Computed values

| Crystal | Symmetry | Theory | Result |
|---|---|---|---|
| ScRhBi | P$\bar{6}$2m, #189 | DFT (r2SCAN) | net spin moment 0.0 μB/atom |
| LiNi$_{2}$FeO$_{6}$ | R$\bar{3}$, #148 | r²SCAN+U | density 4.40 g/cm3; energy above the convex hull of competing phases 110 meV atom⁻¹ |
| SrNiSn$_{2}$ | Cmcm, #63 | DFT-PBEsol | logarithmic average phonon frequency ω$_{log}$ 9.1 meV; defect-free London length λ$_{L}$ 53 nm; ξ$_{clean}$ 1636 nm; λ × mean-squared phonon energy 67 meV² |
| Ta$_{3}$HfC$_{4}$ | I4/mmm, #139 | DFT-PBE | near-Fermi-level density of states (DOS, window half-width ≈ 0.2 eV) 0.282 states/eV per atom |
| NaLa$_{4}$NiO$_{8}$ | C2/m, #12 | the learned potential PET-OMATPES, at its own relaxed structure and not DFT's | V$_{0}$ (MLIP-relaxed structure) 13.81 Å3/atom; MLIP formation energy (MLIP-relaxed structures) -3.025 eV atom⁻¹; formation energy with respect to competing phases, with relaxations and energies from the same ML interatomic potential 27 meV atom⁻¹ |
| CaMgPt | Pnma, #62 | DFT (r2SCAN) | density 6.64 g/cm3; energy above the convex hull of competing phases -67 meV atom⁻¹; E$_{coh}$ 4.03 eV atom⁻¹; Fermi-level density of states 0.34 per eV per atom |
| GdSeCl | Pmmn, #59 | r²SCAN+rVV10 | V/N 29 Å3/atom |
| Na$_{4}$Be$_{3}$P$_{3}$Br | P$\bar{6}$m2, #187 | r²SCAN+rVV10 | net spin moment 0.0 μB/atom |